Na4MgTe2Cl2 (No. 139) by DFT-PBE → mean electronic relative permittivity 4.578
MgCdHgS3 (P3m1) by DFT-PBEsol (remark: doubtful) → mean electronic relative permittivity 7.038, mean lattice thermal conductivity at 300 K 3.337 W/(m K), lattice thermal conductivity across the c axis at 300 K 4.168 W/(m K), lattice thermal conductivity along the c axis at 300 K 1.674 W/(m K), mean lattice thermal conductivity at 300 K with a single isotope of each element 3.402 W/(m K), long-wavelength refractive index (mean over directions) 2.653
GaBPSb (P3m1) by DFT-PBEsol (remark: doubtful) → mean electronic relative permittivity 11.44, long-wavelength refractive index (mean over directions) 3.382